Calculated properties

compound & space group & case & theory & remark & electronic specific heat coefficient [mJ/(mol K²)] \\
\hline
Pd₈PtSn₂ & - & (001) slab, ~12 Å thick, indexed on the ordered crystal's axes, outermost Pd replaced by Au & PBEsol+DMFT & - & 11.13 \\
paramontroseite vanadium dioxide (VO2) & Pnma, orthorhombic & (001) plane strained biaxially by +2%, remaining dimensions unchanged & PBEsol+DMFT & - & 29.706 \\
CuNiPd & I4mm, tetragonal & (110) face, 5.6 Å thick film & PBEsol+DMFT & - & 65.76 \\
MgRu₂Ta & Fm3̄m, cubic & - & PBEsol+DMFT & - & 6.968 \\
Ga₁₀La₂Ni & I4/mmm, tetragonal & +2% equibiaxial strain in (100) & PBEsol+DMFT & doubtful: the k-mesh, or the interpolation on it, may be too coarse & 8.11 \\
NiPd₂Si₄ & C2/m, monoclinic & under uniaxial strain of +1.6% in the [100] direction & PBEsol+DMFT & - & 5.495 \\
HfIn₃Nb₂Ti₆ & Cmmm, orthorhombic & - & PBEsol+DMFT & - & 41.53 \\
TaPd2Cu & P4/mmm & - & PBEsol+DMFT & - & 5.020 \\
Ti3InO & Pm-3m & - & PBEsol+DMFT & - & 32.930 \\
Al₄Pt₂TiW & Pmm2, orthorhombic & - & PBEsol+DMFT & - & 10.128 \\
FeNiSe₄ & P2₁/c, monoclinic & - & PBEsol+DMFT & - & 18.534 \\
L21 Mn₂SiV & - & pressure: 7.5 GPa & PBEsol+DMFT & - & 10.656 \\
LaMo₂NSi₂ & I4/mmm, tetragonal & - & PBEsol+DMFT & - & 6.198 \\
Ag₃Ti₅ & P4̄m2, tetragonal & - & PBEsol+DMFT & - & 47.032 \\
C₂V₂Zr & Immm, orthorhombic & constrained to the ZrTa₂C₂ lattice & PBEsol+DMFT & - & 6.675 \\
Co3PdC & Pm-3m & - & PBEsol+DMFT & - & 77.40 \\